DFT results

Q: What does HSE give for rubidium potassium cadmium telluride (RbKCdTe) (F-43m)?
A: The calculated VBM–CBM gap is 2.0 eV.

Q: What does SevenNet-0 (machine-learned potential) give for CsGeF3 (R3c)?
A: The formation enthalpy is -2.5 eV/atom.

Task: estimate the r²SCAN+rVV10 with HSE06 band edges result for the F_Te defect in stannite Cu2CdSnTe4 (growth conditions most conducive to defect formation).
Answer: formation energy with the Fermi level at midgap 1.68 eV

Task: estimate the HSE result for N on O's site next to interstitial H in MgO (Fm-3m).
Answer: pairing energy (energy cost of separating the pair) for (N_O–H_i)⁺ formed from N_O⁰ + H_i⁺ 0.88 eV, pairing energy (energy cost of separating the pair) for (N_O–H_i)⁰ formed from N_O⁻ + H_i⁺ 2.55 eV and pairing energy (energy cost of separating the pair) for (N_O–H_i)²⁻ formed from N_O⁻ + H_i⁻ -0.33 eV

Task: estimate the r²SCAN+U result for FeMoO4F (C2/c).
Answer: valence-band separation E_v1 − E_v2 within the VBM spin channel 0.00 eV

Task: estimate the r²SCAN result for Cs2CuSbSe4 (Fddd).
Answer: calculated VBM–CBM gap 0.8 eV

Q: What does r²SCAN+rVV10 give for the (107) surface plane of barium scandium oxide (BaSc2O2) (I4/mmm)?
A: The surface formation energy is 0.8 J/m2.

Q: What does r²SCAN give for melilite-type Y2Be2SiO7 (at a temperature of 300 K)?
A: The phonon frequency below which 50% of the heat is carried for a grain size of 100 nm is 94 cm-1 and the phonon frequency below which 90% of the heat is carried for a grain size of 100 nm is 335 cm-1.